First-principles data

Formula & Space group & Functional & Static dielectric constant κ \\
\hline
ordered ZrSe$_{0.5}$S$_{1.5}$ & C2/m, #12 & r2SCAN and r2SCAN+rVV10 & 31.7 \\
AgIn$_5$Te$_8$ & P$\bar{4}$2m, #111 & r2SCAN+rVV10 & 12.5 \\
In3BiTa4O16 & P1 & r²SCAN & 26.6 \\
Ge4S5O3 & P1 & PBEsol & 9.1 \\
Ge$_2$SO$_3$ & P2$_1$, #4 & PBEsol & 7.0 \\
LaAuSn & F$\bar{4}$3m, #216 & r²SCAN & 26.1 \\
Li5NBr2 & Immm & r²SCAN & 7.7 \\
ordered Rb$_{0.5}$K$_{0.5}$TlS & Pm, #6 & r²SCAN & 9.6 \\
Co$_3$Al$_2$Si$_3$O$_{12}$ & Ia$\bar{3}$d, #230 & r2SCAN+U, with HSE06's ε∞ & 17.3 \\
CaP$_2$S$_6$ & C2/c, #15 & r²SCAN & 9.5 \\
Ga2Sc3N5 & R3m & PBEsol & 12.6 \\
CaGe2VO7 & C2 & r2SCAN+U and HSE06 & 16.3 \\
AuGeAs & C2, #5 & r²SCAN & 27.1 \\
ordered ZnTe$_{0.5}$Se$_{0.5}$ & I$\bar{4}$2d, #122 & r2SCAN and r2SCAN+rVV10 & 10.0 \\
Ag5(AsO4)Se & P4/nmm & r²SCAN & 14.0 \\
Ca$_2$MgBiSb & Cmc2$_1$, #36 & r2SCAN and r2SCAN+rVV10 & 19.5 \\